Computed values

boron nitride (BN) [P-6m2, No. 187] by rVV10 => unit-cell volume (4 atoms) 36.34 Å³
B2Li2O10Si3 [P3_121, No. 152] by PBE0 => unit-cell volume (Z = 3) 537.0 Å³
AuCo2NaO4 [C2/m, No. 12] by PBEsol => unit-cell volume 347.2 Å³, number of atoms in the cell 32
AlRh7 [Fm-3m, No. 225] by GFN1-xTB (tight binding) => unit-cell volume (Z = 4) 432.4 Å³